Calculated properties

## BiAsSe [No. 12], (110)-oriented surface, Se termination above BiAs
r²SCAN+rVV10 results
specific surface energy: 0.49 J/m²

## BeZn₁₁Mg₄S₁₆ [No. 121]
DFT-r2SCAN results
theoretical band gap Eg: 3.07 eV

## P63mc AlN(10-10) on Fm-3m PbTe(100)
r²SCAN+rVV10 with HSE06 band edges results
VBO (AlN relative to PbTe): -1.97 eV
CBO (AlN relative to PbTe): 3.29 eV

## Pt₅MgAs [No. 123], (101)-oriented surface, a half layer of Pt termination above Pt and Pt
DFT-r2SCAN results
direction-averaged surface stress (tensile positive): 0.3 N/m

## Mn₂Ti₃Hf [No. 123]
DFT-r2SCAN results
product of resistivity and electron mean free path along the least favourable axis: 22.4 ×10⁻¹⁶ Ω m²
transport spin polarization Pt: -5 %

## Cu₃K₃P₂ [No. 166]
BSE on r²SCAN results
P K-edge linear dichroism: 0.08 Mb
BSE core-exciton binding energy of the first P K-edge peak: -0.6 eV

## Ga₃Ir₄Ti [No. 51]
DFT-r2SCAN results
λ_dip (reflectance): 480 nm
R at the reflectance dip: 44 %

## GaRu₃W₂ [No. 123]
DFT-r2SCAN results
mean Bader basin volume V_Bader of W: 14.0 Å3
mean Bader basin volume V_Bader of Ru: 15.6 Å3
mean Bader basin volume V_Bader of Ga: 10.9 Å3